Computed values

When intermetallic Sc4Pd2Zn [R-3m, rhombohedral] is calculated with r2SCAN, the V/N is 19.9 Å^3/atom.

When AuCu4In [F-43m] is calculated with HSE06, the wavenumber of the lowest-lying optical phonon at the Brillouin zone centre (negative if imaginary) is 64.06 cm⁻¹.

We ran LDA on HfZrS2Te2 [P-3m1] and found that its V/N is 24.1 Å^3/atom.

When interstitial Li in Sc2S3 [C2/m] is calculated with r2SCAN with HSE06 band edges, the (0/+1) donor level above the valence band is 1.90 eV and the (0/+1) donor level below the conduction band is 0.01 eV.

When tetragonal Mn2Sb [P4/nmm] is calculated with r2SCAN, the average imaginary part of the interband relative permittivity (800–2500 nm) is 18.

We ran r2SCAN on Pt2Te3 [R-3m] and found that its ρa(300 K) is 20 μΩ·cm and its resistivity parallel to c at room temperature is 75 μΩ·cm.

We ran PBEsol on CdAlAsTe [R3m] and found that its Debye temperature from elastic wave velocities is 235.5 K.

We ran GW (G0W0 from HSE06) on AgCuCdGeSe4 [I-4, tetragonal] and found that its renormalisation factor Z at the valence-band maximum is 0.75 and its quasiparticle weight at the conduction band minimum is 0.78.

When O on S's site next to Ta on Mo's site in 2H-MoS2 [P63/mmc] is calculated with HSE06, the E_bind for Fermi energy at the valence band edge (isolated defects minus complex) is 0.29 eV, the E_bind for Fermi energy at mid-gap (isolated defects minus complex) is 0.29 eV, the E_bind for Fermi energy at the conduction band edge (isolated defects minus complex) is 0.29 eV and the E_bind for neutral defects (isolated defects minus complex) is 0.29 eV.

We ran r2SCAN on the niobium germanide Nb2Ge [I4/mmm, tetragonal] and found that its Vzz(Ge) is -3.14 ×10²¹ V/m², its electric field gradient asymmetry η at the germanium nucleus is 0.00, its modulus of the germanium nuclear quadrupole coupling e²Qq/h is 14.9 MHz and its frequency of the uppermost Ge NQR line is 2.48 MHz.

When the orthorhombic Ni3Sb(001) surface is calculated with RPBE, the ΔE_H (RPBE) is -0.54 eV, the ΔE_S (RPBE) is -1.43 eV and the ΔE_H* − ΔE_S* (RPBE) is 0.89 eV.

We ran r2SCAN+U on Ba2MnTiO6 [R-3m] and found that its root-mean-square displacement of oxygen along the c axis at 298 K is 0.077 angstrom and its rms displacement of O perpendicular to c at 298 K is 0.078 angstrom.